* BaSnGe3O9 (P-6c2): DFT (r2SCAN) electron–LO-phonon coupling constant α_e 2.53, conduction-band polaron binding energy 120 meV, e⁻ polaron eff. mass 0.65 mₑ, effective LO phonon energy ħω_LO 46 meV
* AgSnO(AsO4) (C2/c): DFT (r2SCAN) electron–LO-phonon coupling constant α_e 1.61, conduction-band polaron binding energy 82 meV, e⁻ polaron eff. mass 0.43 mₑ, Frohlich coupling strength for holes 5.26, hole polaron stabilization energy 281 meV, h⁺ polaron eff. mass 16 mₑ
* TiRuAl2 (F-43m): DFT (r2SCAN) electron–LO-phonon coupling constant α_e 0.274, conduction-band polaron binding energy 9.4 meV, e⁻ polaron eff. mass 0.47 mₑ, Frohlich coupling strength for holes 0.312, hole polaron stabilization energy 11 meV, h⁺ polaron eff. mass 0.72 mₑ
* Ba2Lu2O5 (Ima2): DFT (r2SCAN) electron–LO-phonon coupling constant α_e 2.42, conduction-band polaron binding energy 131 meV, e⁻ polaron eff. mass 0.87 mₑ, Frohlich coupling strength for holes 3.76, hole polaron stabilization energy 211 meV, effective LO phonon energy ħω_LO 52 meV
* AgCd2AlTe4 (I-42m): r2SCAN+rVV10 and r2SCAN electron–LO-phonon coupling constant α_e 0.300, conduction-band polaron binding energy 6.4 meV, e⁻ polaron eff. mass 0.12 mₑ, Frohlich coupling strength for holes 0.655, hole polaron stabilization energy 14 meV, effective LO phonon energy ħω_LO 21 meV
* Li2PbO3 (C2/c): DFT (r2SCAN) electron–LO-phonon coupling constant α_e 2.11, conduction-band polaron binding energy 124 meV, e⁻ polaron eff. mass 0.61 mₑ, effective LO phonon energy ħω_LO 57 meV
* Tb2O3 (C2/m): DFT (r2SCAN) electron–LO-phonon coupling constant α_e 3.17, conduction-band polaron binding energy 198 meV, e⁻ polaron eff. mass 2.2 mₑ, Frohlich coupling strength for holes 5.31, hole polaron stabilization energy 340 meV, effective LO phonon energy ħω_LO 59 meV
* TiPtSi (F-43m): DFT (r2SCAN) electron–LO-phonon coupling constant α_e 0.222, conduction-band polaron binding energy 8.1 meV, e⁻ polaron eff. mass 0.58 mₑ, Frohlich coupling strength for holes 0.369, hole polaron stabilization energy 14 meV, effective LO phonon energy ħω_LO 37 meV
* AgBS2 (I-42d): DFT (r2SCAN) electron–LO-phonon coupling constant α_e 0.412, conduction-band polaron binding energy 18 meV, e⁻ polaron eff. mass 0.40 mₑ, effective LO phonon energy ħω_LO 43 meV
* Ca2TiO4 (Fddd): DFT (r2SCAN) electron–LO-phonon coupling constant α_e 2.42, conduction-band polaron binding energy 159 meV, e⁻ polaron eff. mass 1.1 mₑ, effective LO phonon energy ħω_LO 64 meV
* Ba2Al6O11 (Pnnm): DFT (r2SCAN) electron–LO-phonon coupling constant α_e 2.49, conduction-band polaron binding energy 150 meV, e⁻ polaron eff. mass 0.70 mₑ, Frohlich coupling strength for holes 18.9, effective LO phonon energy ħω_LO 58 meV
* SrGeS2 (Pm): DFT (r2SCAN) electron–LO-phonon coupling constant α_e 1.27, conduction-band polaron binding energy 39 meV, e⁻ polaron eff. mass 0.64 mₑ, Frohlich coupling strength for holes 1.40, hole polaron stabilization energy 42 meV, h⁺ polaron eff. mass 0.80 mₑ
* K4Na2TeO6 (P21/c): DFT (r2SCAN) electron–LO-phonon coupling constant α_e 3.04, conduction-band polaron binding energy 139 meV, e⁻ polaron eff. mass 0.87 mₑ, effective LO phonon energy ħω_LO 44 meV
* LiGeTaO5 (P21/c): DFT (r2SCAN) electron–LO-phonon coupling constant α_e 3.55, conduction-band polaron binding energy 279 meV, e⁻ polaron eff. mass 3.5 mₑ, Frohlich coupling strength for holes 6.13, effective LO phonon energy ħω_LO 75 meV
* Sr6HfO8 (Fm-3m): DFT (r2SCAN) electron–LO-phonon coupling constant α_e 2.38, conduction-band polaron binding energy 150 meV, e⁻ polaron eff. mass 0.81 mₑ, effective LO phonon energy ħω_LO 61 meV
* K4BeAs2 (R-3m): r2SCAN+rVV10 and r2SCAN electron–LO-phonon coupling constant α_e 1.53, conduction-band polaron binding energy 30 meV, e⁻ polaron eff. mass 0.38 mₑ, Frohlich coupling strength for holes 6.75, effective LO phonon energy ħω_LO 19 meV